Computed values

With r²SCAN, we obtain for tetragonal La2CoNi3As4 (P-4m2, No. 115) an orbital-resolved DOS at EF for La 5d (eV⁻¹ per La atom) of 0.22, an orbital-resolved DOS at EF for La 4f (eV⁻¹ per La atom) of 0.059, an orbital-resolved DOS at EF for Co 3d (eV⁻¹ per Co atom) of 0.27, an orbital-resolved DOS at EF for Ni 3d (eV⁻¹ per Ni atom) of 0.28, an orbital-resolved DOS at EF for As 4s (eV⁻¹ per As atom) of 0.015 and an orbital-resolved DOS at EF for As 4p (eV⁻¹ per As atom) of 0.17.
With r²SCAN, we obtain for tetragonal TaCrPt6 (P4/mmm, No. 123) an orbital-resolved DOS at EF for Ta 5d (eV⁻¹ per Ta atom) of 0.24, an orbital-resolved DOS at EF for Cr 3d (eV⁻¹ per Cr atom) of 1.09 and an orbital-resolved DOS at EF for Pt 5d (eV⁻¹ per Pt atom) of 0.54.
With r²SCAN, we obtain for tetragonal HfPt9In2 (P4/mmm, No. 123) an orbital-resolved DOS at EF for Hf 5d (eV⁻¹ per Hf atom) of 0.16, an orbital-resolved DOS at EF for Pt 5d (eV⁻¹ per Pt atom) of 0.68, an orbital-resolved DOS at EF for In 5s (eV⁻¹ per In atom) of 0.056 and an orbital-resolved DOS at EF for In 5p (eV⁻¹ per In atom) of 0.056.
Calculations on Ca2Mg3Ga (R-3m) with r²SCAN yield an orbital-resolved DOS at EF for Ca 3d (eV⁻¹ per Ca atom) of 0.75, an orbital-resolved DOS at EF for Ga 4s (eV⁻¹ per Ga atom) of 0.046 and an orbital-resolved DOS at EF for Ga 4p (eV⁻¹ per Ga atom) of 0.60.
Calculations on alpha-MgPd3 (I4/mmm, No. 139) with r²SCAN yield an orbital-resolved DOS at EF for Pd 4d (eV⁻¹ per Pd atom) of 1.11.
With r²SCAN, we obtain for tetragonal Sc4TiAs5 (I4/m, No. 87) an orbital-resolved DOS at EF for Sc 3d (eV⁻¹ per Sc atom) of 0.27, an orbital-resolved DOS at EF for Ti 3d (eV⁻¹ per Ti atom) of 1.20, an orbital-resolved DOS at EF for As 4s (eV⁻¹ per As atom) of 0.002 and an orbital-resolved DOS at EF for As 4p (eV⁻¹ per As atom) of 0.088.
Calculations on tetragonal Fe3Co4Pt (P4/mmm, No. 123) with r²SCAN yield an orbital-resolved DOS at EF for Fe 3d (eV⁻¹ per Fe atom) of 0.31, an orbital-resolved DOS at EF for Co 3d (eV⁻¹ per Co atom) of 0.50 and an orbital-resolved DOS at EF for Pt 5d (eV⁻¹ per Pt atom) of 0.60.
With r²SCAN, we obtain for hexagonal Ta3ZnC2 (P6_3/mmc, No. 194) an orbital-resolved DOS at EF for Ta 5d (eV⁻¹ per Ta atom) of 0.61, an orbital-resolved DOS at EF for Zn 3d (eV⁻¹ per Zn atom) of 0.026 and an orbital-resolved DOS at EF for C 2p (eV⁻¹ per C atom) of 0.14.
With r²SCAN, we obtain for hexagonal Hf4ZnC2S (P-6m2, No. 187) an orbital-resolved DOS at EF for Hf 5d (eV⁻¹ per Hf atom) of 0.59, an orbital-resolved DOS at EF for Zn 3d (eV⁻¹ per Zn atom) of 0.018, an orbital-resolved DOS at EF for C 2p (eV⁻¹ per C atom) of 0.090 and an orbital-resolved DOS at EF for S 3p (eV⁻¹ per S atom) of 0.040.
With r²SCAN, we obtain for tetragonal Y5Zn4In (P4/mmm, No. 123) an orbital-resolved DOS at EF for Y 4d (eV⁻¹ per Y atom) of 1.33, an orbital-resolved DOS at EF for Zn 3d (eV⁻¹ per Zn atom) of 0.023, an orbital-resolved DOS at EF for In 5s (eV⁻¹ per In atom) of 0.044 and an orbital-resolved DOS at EF for In 5p (eV⁻¹ per In atom) of 0.26.
With r²SCAN, we obtain for tetragonal ZrRuIrSn (I-4m2, No. 119) an orbital-resolved DOS at EF for Zr 4d (eV⁻¹ per Zr atom) of 0.20, an orbital-resolved DOS at EF for Ru 4d (eV⁻¹ per Ru atom) of 0.34, an orbital-resolved DOS at EF for Ir 5d (eV⁻¹ per Ir atom) of 0.22, an orbital-resolved DOS at EF for Sn 5s (eV⁻¹ per Sn atom) of 0.023 and an orbital-resolved DOS at EF for Sn 5p (eV⁻¹ per Sn atom) of 0.13.
Calculations on SrPdAu11 (C2/m) with r²SCAN yield an orbital-resolved DOS at EF for Sr 4d (eV⁻¹ per Sr atom) of 0.24, an orbital-resolved DOS at EF for Pd 4d (eV⁻¹ per Pd atom) of 0.31 and an orbital-resolved DOS at EF for Au 5d (eV⁻¹ per Au atom) of 0.080.